{"formula": "Nb3MoCN2", "sg": "I4mm", "xc": "PET-OMat-S (machine-learned potential)", "unit cell volume (14 atoms) [Å³]": 170.3}
{"formula": "In2GaAlP4", "sg": "Cm, No. 8", "xc": "DFT (LDA)", "cell volume (16 atoms) [Å³]": 356.2}
{"formula": "La4Sb2S3", "sg": "P-3m1, No. 164", "xc": "PET-OMAD-S+D3(BJ) (machine-learned potential)", "volume of the conventional unit cell [Å³]": 267.7, "number of formula units Z": 1}
{"formula": "MgIn2SnO6", "sg": "P-6m2, No. 187", "xc": "DFT-r2SCAN", "unit-cell volume [Å³]": 126.5, "number of atoms in the cell": 10, "volume per atom [Å³]": 12.65}
{"formula": "RuH", "sg": "Fm-3m", "xc": "HSE06+D3", "unit cell volume (8 atoms) [Å³]": 59.36}
{"formula": "SrHfP2", "sg": "R-3m, No. 166", "xc": "r2SCAN+rVV10", "volume of the unit cell (hexagonal axes) [Å³]": 270.0, "number of atoms in the cell": 12}
{"formula": "Y8In3GaO2", "sg": "Pm, No. 6", "xc": "SevenNet-l3i5 (machine-learned potential)", "conventional cell volume (14 atoms) [Å³]": 369.7}
{"formula": "Ca2CoZn2", "sg": "Immm, No. 71", "xc": "DFT-PBEsol", "cell volume V (10 atoms) [Å³]": 204.6}